Calculated properties

We ran DFT-r2SCAN on a Sb_Se center in HfSeH2 in R3m (1 in 16) (remark: doubtful) and found that its total spin moment per cell is 0.250 Bohr magnetons and its largest local magnetic moment (spin contribution) is 0.056 Bohr magnetons. We ran DFT-r2SCAN on LaTiTaIr2 in I-4m2 and found that its ε′(633 nm) is 2.1 and its ε_2 at 633 nm is 22. When Co4LaGe4 in I4/m is calculated with DFT-r2SCAN, the abs(C_Q) for Co is 55.8 MHz, the maximum cobalt nuclear quadrupole resonance (NQR) frequency is 12.0 MHz, the EFG tensor eigenvalue V_zz for Ge is -8.58 ×10²¹ V/m², the quadrupole asymmetry parameter for germanium is 0.75, the abs(C_Q) for Ge is 40.7 MHz and the maximum germanium nuclear quadrupole resonance (NQR) frequency is 6.46 MHz. We ran r²SCAN+rVV10 on amorphous Sb26Ge5Te69 (remark: a learned potential made the glass) and found that its harmonic heat capacity at 100 K is 0.172 kJ/(kg K), its harmonic heat capacity at 150 K is 0.187 kJ/(kg K), its harmonic heat capacity at 200 K is 0.193 kJ/(kg K), its harmonic heat capacity at 250 K is 0.196 kJ/(kg K), its harmonic heat capacity at 300 K is 0.198 kJ/(kg K) and its harmonic heat capacity at 400 K is 0.200 kJ/(kg K). We ran DFT-HSE06 on PaZn2Cs3O6 in P-3m1 and found that its calculated minimum direct band gap is 3.92 eV, its calculated E_g^SOC is 3.53 eV and its calculated spin-orbit-corrected direct band-gap energy is 3.93 eV. When LiGaS2 in Pna21 (on the r2SCAN structure) is calculated with G0W0 from r²SCAN, the calculated minimum direct band gap is 4.90 eV. Experimentally, it has a band gap of 4.15 eV. We ran DFT-r2SCAN on AlPt5Mn2 in Pbam and found that its density is 15.62 g cm⁻³, its formation energy with respect to competing phases is -13 meV/atom, its cohesive energy is 5.56 eV/atom and its density of states at the Fermi level is 0.31 per eV per atom. We ran DFT-HSE06 on the V_In-Sn_In associate in CuAu-type In0.5Ga0.5As (an ordered alloy) (remark: Sn_In–v_In can rearrange into a lower defect; v_In can rearrange into a lower defect) and found that its complex binding energy for Fermi level at the valence band maximum (energy cost of separating the pair) is 0.28 eV, its complex binding energy for Fermi level in the middle of the gap (energy cost of separating the pair) is 0.48 eV, its complex binding energy for Fermi level at the conduction band minimum (energy cost of separating the pair) is 0.80 eV and its complex binding energy for neutral pair from neutral constituents (energy cost of separating the pair) is 0.91 eV. We ran DFT-r2SCAN on gallium phosphate in R-3 and found that its d_NN(P–O) is 1.51 angstrom and its d_NN(Ga–O) is 1.80 angstrom. We ran DFT-r2SCAN on ordered Sr0.5Ca0.5PtGa in P-3m1 and found that its calculated E_gap is 0.0 eV. When Y3IrAg2 in P-3m1 is calculated with DFT-r2SCAN, the compression modulus is 92 GPa. We ran DFT-r2SCAN on germanium dioxide in C2/m and found that its energy above the convex hull is 46 meV/atom, its cohesive energy is 4.96 eV/atom and its density is 5.93 g cm⁻³. Experiment gives GeO2 (rutile, P42/mnm) a density of 6.2777 g/cm³ (298 K, X-ray density). Experiment gives GeO2 (tetragonal, P42/mnm) a cohesive energy of 4.9919 eV per atom (0 K).